DFT results

crystal  space group  case  lab value  functional  remark  result
TaMo2Te4  P-1  -  -  DFT (r2SCAN)  -  magnetic moment per atom 0.0 Bohr magnetons per atom
AlN (aluminum nitride)  F4̄3m  -  band gap = 5.34 eV (zincblende)  M08-SO  -  calculated energy gap 7.2 eV
Al₄Cu₃PtLa₂  P4̄m2  -  -  DFT (r2SCAN)  -  elastic modulus c11 159 GPa; elastic modulus c12 45.9 GPa; elastic modulus c13 79.2 GPa; elastic modulus c33 121 GPa; elastic modulus c44 43.8 GPa; elastic modulus c66 29.0 GPa
GdLaCs₂S₄  P3̄m1  -  -  r2SCAN+rVV10  -  magnetic moment per atom 0.0 Bohr magnetons per atom
TlPuO₅As  C2/c  -  -  r2SCAN+U  -  magnitude of the spin contribution to the plutonium magnetic moment in the presence of SOC 3.32 μ_B; net spin magnetic moment including spin–orbit interaction 3.85 μB per formula unit
Ca7Sn3N2  Cmmm  -  -  DFT (r2SCAN)  -  bulk modulus 51 GPa
ordered Hf₀.₅Zr₀.₅O₂  Pmma  -  -  hybrid DFT (HSE06)  -  magnetic moment per atom 0.0 Bohr magnetons per atom
CdAg₂SiTe₂Se₂  P1  temperature: 300  -  DFT (r2SCAN)  -  max. principal κ_L (300 K, BTE, r2SCAN) 0.60 W m⁻¹ K⁻¹; lattice contribution to the thermal conductivity at 300 K (directional average, single isotope per element, r2SCAN + BTE) 0.54 W m⁻¹ K⁻¹; four-phonon scattering rate of heat-carrying phonons normalized to their total rate at 300 K (Boltzmann equation, r2SCAN functional) 26.2 %; phonon MFP at 50% of cumulative κ_L at 300 K from the Boltzmann transport equation with r2SCAN 21.7 nm; phononic thermal conductivity κ_ph parallel to the crystallographic a axis at 300 K from the BTE at the r2SCAN level 0.55 W m⁻¹ K⁻¹; lattice thermal conductivity along the b axis at 300 K (BTE, r2SCAN) 0.54 W m⁻¹ K⁻¹
Ru₂La₂Ge  C2/c  -  -  DFT (r2SCAN)  -  formation enthalpy -0.5 eV atom⁻¹
Al₁₄Ca₁₃ (001)  C2/m  outermost layer Al, subsurface CaAl₂ and, on the other side, outermost layer 2 Ca, subsurface Al  -  DFT (r2SCAN)  -  γ_avg 0.84 J/m²; azimuthally averaged mean surface stress (tensile > 0) 0.4 N/m
SeAt  P-1  -  -  r2SCAN+rVV10  -  formation enthalpy 0.0 eV atom⁻¹
Ni3CdN  Pm-3m  (111) surface, ending in N over Ni3Cd  -  DFT (r2SCAN)  -  E_vac − E_F 5.0 eV
AlGa₂InO₆  Pna2₁  -  -  r2SCAN+rVV10  -  energy separation between the highest and second-highest valence bands at the VBM k-point 0.04 eV
ScAgAl2  P4/mmm  -  -  DFT (r2SCAN)  -  DOS at the Fermi level 0.42 per eV per atom
CoHfCl6  C2/c  -  -  r2SCAN+U+rVV10  -  layer exfoliation energy 12.0 meV Å⁻²; energy of exfoliation 50 meV/atom; monolayer ionization potential 8.01 eV
Ag3TeS4  I-42m  -  -  r2SCAN+rVV10  -  wavelength at the reflectance minimum 600 nm; minimum reflectance of the dip 32 %
F-43m GaP(110) on P213 RuSi(110)  -  -  -  r2SCAN+rVV10 with HSE06 band edges  -  hole barrier from GaP into RuSi -0.98 eV; electron barrier from RuSi into GaP 0.54 eV
Si₂ON₂ (disilicon dinitride oxide)  Cmc2₁  point defect C_N, at the chemical potential limit most favorable to the defect  -  r2SCAN with HSE06 band edges  -  defect formation energy at mid-gap 1.38 eV
ZnP3O9  Cc  -  -  DFT (r2SCAN)  -  atomic volume 12 Å^3/atom
BiSn₂InAu₄  I4/mmm  -  -  DFT (r2SCAN)  -  5s orbital population per Sn atom (occupied states) 1.7; E_F-referenced center of mass of the occupied Sn 5s partial DOS -6.97 eV; 5p orbital population per Sn atom (occupied states) 2.5; E_F-referenced center of mass of the occupied Sn 5p partial DOS -3.35 eV; 6s orbital population per Bi atom (occupied states) 1.9; E_F-referenced center of mass of the occupied Bi 6s partial DOS -11.02 eV
RhCrF₆  P312  temperature: 300  -  hybrid DFT (HSE06)  without scattering by spins  lattice thermal conductivity (LTC) along the highest-LTC direction, HSE06-BTE, 300 K 22.21 W m⁻¹ K⁻¹; mean phonon thermal conductivity κ_ph at 300 K for isotopically pure material (Boltzmann transport, HSE06) 17.48 W m⁻¹ K⁻¹; κ_L along a at 300 K (HSE06, BTE) 15.10 W m⁻¹ K⁻¹; BTE-calculated LTC along the b axis at 300 K using HSE06 15.10 W m⁻¹ K⁻¹; κ_L,c (300 K, BTE, HSE06) 22.21 W m⁻¹ K⁻¹
ordered TiSe₀.₅S₁.₅  Pm  -  -  r2SCAN+rVV10  -  layer exfoliation energy 21.0 meV Å⁻²; energy of exfoliation 72 meV/atom; electrostatic potential step across the monolayer 0.02 eV; layer thickness between outermost atomic planes 2.97 angstrom; lattice strain on going from bulk to free-standing monolayer 0.0 %
In₃ScY₂Te₆  C2/m  electron carriers  -  r2SCAN with spin–orbit coupling  The undoped crystal's own electrons and holes change the coefficient by 10 μV/K or more up to 10²⁰ per cm³ at 300 K, up to 10²¹ at 600 K and up to 10²¹ at 900 K, and the second set's often at heavier doping and lower temperature too. Those values hang on the overlap, and on giving electrons and holes the same relaxation time. r2SCAN can close a real gap. HSE06 gives these bands no gap  Seebeck coefficient (1e+18 cm⁻³ doping, 300 K) -33 μV K⁻¹; Seebeck coefficient (1e+19 cm⁻³ doping, 300 K) -42 μV K⁻¹; Seebeck coefficient (1e+20 cm⁻³ doping, 300 K) -91 μV K⁻¹; Seebeck coefficient (1e+21 cm⁻³ doping, 300 K) -51 μV K⁻¹
4H-silicon carbide  P6₃mc  B_C–O_C  -  hybrid DFT (HSE06)  -  pairing energy for (B_C–O_C)⁺ formed from B_C⁻ + O_C²⁺ (positive if bound) 1.09 eV; pairing energy for (B_C–O_C)⁰ formed from B_C⁻ + O_C⁺ (positive if bound) 0.73 eV; pairing energy for (B_C–O_C)⁻ formed from B_C⁻ + O_C⁰ (positive if bound) 0.45 eV